First-principles data

ZnPt2Ba6 in P-31m
functional: r2SCAN
electric field gradient Vzz at Ba: 6.51 ×10²¹ V/m²
barium electric field gradient (EFG) asymmetry parameter: 0.72
magnitude of e²qQ/h at the Ba site: 37.1 MHz
highest nuclear quadrupole resonance frequency of barium: 20.1 MHz

spinel Ni2GeO4
functional: r2SCAN+rVV10
maximum local spin moment: 1.675 Bohr magnetons
measured: ordered moment 2.2 μB (cubic, for Ni, 4.2 K)

RuCo3Zr4Si4 in P-1
functional: SevenNet-l3i5 (machine-learned potential)
E_form: -0.82 eV/atom

InIBr2 in Cm
functional: rVV10
E_form: -1.00 eV/atom

HfCr3GaSe8 in R3m, calculated at 600 K
functional: r2SCAN
κph ∥ a: 3.1 W m⁻¹ K⁻¹
lattice thermal conductivity along [010]: 3.1 W m⁻¹ K⁻¹
κ_lat (c axis): 3.2 W m⁻¹ K⁻¹

PdCu2Te6 in P-31m
functional: r2SCAN+rVV10
perceptual lightness L*: 93
CIELAB a*: 0.00
b*: 2
chroma (C*ab): 2

B2 TlNd
functional: r2SCAN
phonon cutoff energy: 17 meV

Pd7MnAs2 in I4/mmm
functional: r2SCAN
average atomic basin volume of manganese from Bader analysis: 11.3 Å3
average atomic basin volume of palladium from Bader analysis: 17.0 Å3
average atomic basin volume of arsenic from Bader analysis: 14.7 Å3

Al2Ga5InP2As6 in Fmm2, biaxially strained by -4.5% in the (001) plane, cell otherwise fixed
functional: r2SCAN
me*: 0.36 m0

La3N2 in R-3m
functional: r2SCAN+D3(BJ)
D(E) averaged from about 0.2 eV below to about 0.2 eV above EF: 0.606 states/eV per atom

MoLa6O12 in R-3, C_O center, 18f site at (0.04, 0.18, 0.89), most favorable growth conditions for the defect
functional: r2SCAN with HSE06 band edges
defect formation energy at the valence band maximum (q = +4): -3.85 eV
defect formation energy at the valence band maximum (q = +3): -2.77 eV
defect formation energy at the valence band maximum (q = +2): -1.30 eV
defect formation energy at the valence band maximum (q = +1): 1.25 eV
defect formation energy at the valence band maximum (q = -1): 7.20 eV
defect formation energy at the valence band maximum (q = -2): 9.04 eV

Co4Mn3ScSb4 in P-43m
functional: r2SCAN
maximum local moment m_max: 3.82 Bohr magnetons
μ_0M_s: 0.46 T
absolute value of the spin polarization at EF: 35 %
min(E_non-FM) − EFM: 38 meV per magnetic atom

Al8PAs7 in R3m
functional: r2SCAN
softest optical mode frequency at q = 0 (negative if unstable): 39.18 cm^-1
average κL at 300 K: 63.58 W m⁻¹ K⁻¹
lattice thermal conductivity κ⊥ (normal to c) at 300 K: 71.01 W m⁻¹ K⁻¹
κL,c(300 K): 48.72 W m⁻¹ K⁻¹
κl,avg (300 K, no isotope scattering): 63.58 W m⁻¹ K⁻¹

TaVB3 in Cmcm
functional: r2SCAN
mean Bader charge on tantalum atoms: 1.56 e
mean Bader charge on vanadium atoms: 1.11 e
mean Bader charge on boron atoms: -0.89 e

P21/m HfS3(001) on P4/nmm Ba2OTe(001)
functional: r2SCAN+rVV10
work per unit area to separate the interface into two free surfaces: 0.350 J/m^2
shortest film–substrate distance: 3.63 angstrom
dipole potential step across the interface: 0.432 eV

brookite (TiO2)
functional: r2SCAN
K0: 216 GPa
measured: TiO2 (tetragonal): bulk modulus 206 GPa (polycrystal, 293 K)